Within DFT (r2SCAN), cubic Zn3MgTe4 (P-43m) is found to have a conventional cell volume of 238.8 Å³ and a number of atoms in the cell of 8.
Within PET-OMAD-S (machine-learned potential), orthorhombic Mo4V (Fmmm) is found to have a conventional cell volume of 297.1 Å³ and a number of atoms in the cell of 20.
rhombohedral ZnGeN2 (R3m) was studied in PET-MAD-S 1.6 (machine-learned potential), where its conventional cell volume (hexagonal axes) equals 138.3 Å³ and its number of formula units Z equals 3.
Within DFT (r2SCAN), Nb7Ge (I4/mmm) is found to have a conventional cell volume (Z = 2) of 282.5 Å³.
beta-Si3N4 was studied in PET-OMat-S (machine-learned potential), where its conventional cell volume (Z = 2) equals 148.6 Å³ and its volume per atom equals 10.62 Å³.
Within MACE-MPA-0 (machine-learned potential), tetragonal GaBiAg2S4 (I-4) is found to have a conventional cell volume (16 atoms) of 408.9 Å³.
Within DFT (r2SCAN), Ba2AuAs (R3m) is found to have a conventional cell volume (hexagonal axes) of 458.1 Å³ and a number of formula units Z of 3.
Hf3Ta2WN6 (P3m1) was studied in SOGGA, where its conventional cell volume (12 atoms) equals 128.3 Å³.